DFT results

Ag2BeSnSe4 in I-42m / r²SCAN+SOC (remark: The undoped crystal's own electrons and holes change the coefficient by 10 μV/K or more up to 10¹⁸ per cm³ at 300 K, up to 10¹⁹ at 600 K and up to 10²⁰ at 900 K, and the second set's often at heavier doping and lower temperature too. Those values, of which some even have their sign reversed, hang on the gap, and on giving electrons and holes the same relaxation time. r2SCAN usually makes a gap too narrow. HSE06 gives these bands a gap of 0.64 eV) / undoped a-axis Seebeck coefficient at 300 K -213 μV K⁻¹ / undoped a-axis Seebeck coefficient at 600 K -123 μV K⁻¹ / undoped a-axis Seebeck coefficient at 900 K -117 μV K⁻¹ / undoped c-axis Seebeck coefficient at 300 K -70 μV K⁻¹ / undoped c-axis Seebeck coefficient at 600 K -20 μV K⁻¹ / undoped c-axis Seebeck coefficient at 900 K 0 μV K⁻¹
Cu2ZnSiSeS3 in Cm, (010) surface, ending in CuS over ZnSiSeS, from the bulk band edges / DFT-r2SCAN / surface ionization potential 5.55 eV
CoNi3Al2 in P2/m / DFT-r2SCAN (remark: doubtful) / wavenumber of the lowest-lying optical phonon at the Brillouin zone centre (negative if imaginary) 112.5 cm-1
wolframite InTaO4 / HSE06+BSE / binding energy E_b of the lowest-energy direct exciton 0.539 eV / spectral position of the lowest-energy bright exciton 5.011 eV / refractive index at 589 nm including excitonic effects 2.234
Sr2MnHfS5 in Cmc2_1 / DFT-r2SCAN / E above hull 24 meV/atom / cohesive energy 5.04 eV/atom / mass density 4.52 g cm⁻³ / energy of formation including the spin-orbit interaction -1.937 eV/atom
Ca2NbMoO6 in C2/m / r²SCAN+U and HSE06 / high-frequency dielectric constant ε_∞ 5.53 / lattice contribution to the permittivity ε_latt 21.4 / n 2.35 / linear birefringence 0.077 / optical reflectivity at photon energies below E_g 0.163 / electronic part of the polarisability (α_el) 17.8 Å³ per formula unit
SiPF in P3m1 / r²SCAN+rVV10 / mean atoms-in-molecules (AIM) basin volume for Si 6.8 Å3 / mean atoms-in-molecules (AIM) basin volume for P 31.4 Å3 / mean atoms-in-molecules (AIM) basin volume for F 18.7 Å3
CsRbNa2S2 in P4mm, Li substituting for Na, 1 in 8 / DFT-r2SCAN / lattice constant a 4.724 angstrom / cell length c 7.704 angstrom / ⟨d_NN⟩ (dopant site, 4-fold coordination) 2.706 angstrom / per-atom volume change ΔV/V_0 -1.647 %
MgCd4Se5 in I-4, Se on Cd's site, in the growth that favours it most / r²SCAN+rVV10 with HSE06 band edges / energy of formation for net charge +2 with the electron chemical potential at the VBM 0.77 eV / energy of formation for net charge +1 with the electron chemical potential at the VBM 1.06 eV / energy of formation for net charge 0 with the electron chemical potential at the VBM 1.67 eV / energy of formation for net charge -1 with the electron chemical potential at the VBM 3.32 eV / energy of formation for net charge -2 with the electron chemical potential at the VBM 5.08 eV
LaAgF4 in P4/mmm / DFT-r2SCAN / rigidity modulus 23.9 GPa / modulus of elasticity in tension 64.7 GPa / ν 0.35 / mass density 5.61 g cm⁻³ / hydrostatic bulk modulus 71.9 GPa / universal anisotropic index 1.0
Sc4PdCu2Ag in R-3m / DFT-r2SCAN (remark: metallic, and in good metals electrons carry most of the heat) / B/G ratio 2.71 / longitudinal acoustic velocity 4.98 km/s / shear-wave speed c_s 2.48 km/s / Debye velocity 2.78 km/s / Debye temperature 316 K / κ_min 0.81 W m-1 K-1
K3NaTl2Br6 in C2/m / r²SCAN+SOC / valence-band spin splitting 0.00 meV / valence-band linear Rashba/Dresselhaus spin-splitting coefficient 0.00 eV Å / conduction band spin-splitting energy 0.00 meV / conduction band spin splitting parameter α_c 0.00 eV Å
V2AuC in R3m / DFT-PBEsol / wavenumber of the lowest-lying optical phonon at the Brillouin zone centre (negative if imaginary) 103.3 cm-1 / phonon-limited in-plane resistivity ρ_ab at 300 K 18.89 uOhm cm / c-axis electron-phonon resistivity at 300 K 26.03 uOhm cm / electron-phonon coupling strength λ 0.286 / average distance an electron travels between collisions at 300 K 6.334 nm
La3GaSi in P21/m / DFT-r2SCAN / rigidity modulus 20.5 GPa / modulus of elasticity in tension 51.7 GPa / ν 0.26 / mass density 6.08 g cm⁻³ / hydrostatic bulk modulus 21.9 GPa / universal anisotropic index 10
AgCuZnSnSe4 in I-4, Sb-on-Sn substitution (SbSn) / r²SCAN+rVV10 with HSE06 band edges / number of unpaired electrons in the +1 charge state 0.00 / number of unpaired electrons in the 0 charge state 1
Sr2Mg3In2 in C2/m / DFT-r2SCAN / C46 -4.6 GPa